DFT results

## BC8 silicon, under 4 GPa pressure
PBEsol results
remark: doubtful: the k-mesh, or the interpolation on it, may be too coarse
mean linear thermal expansion coefficient at 300 K: -3.592 10⁻⁶/K
mean Grüneisen parameter at 300 K: -0.614
experiment: Si (Fd-3m) at ambient pressure: Grüneisen parameter = 0.44 (single crystal, 300 K); Si (phase not stated) at ambient pressure: linear thermal expansion coefficient = 2.6 10⁻⁶/K (silicon die, TMA)

## MgHgTe2 in P-4m2
r2SCAN results
remark: doubtful: two programs disagree under PBEsol
mean linear thermal expansion coefficient at 300 K: 5.974 10⁻⁶/K

## tetragonal magnesium hydride
PBEsol results
remark: doubtful
mean linear thermal expansion coefficient at 300 K: 3.893 10⁻⁶/K
thermal expansion coefficient across the c axis at 300 K: 2.143 10⁻⁶/K
thermal expansion coefficient along the c axis at 300 K: 7.394 10⁻⁶/K
mean Grüneisen parameter at 300 K: 0.298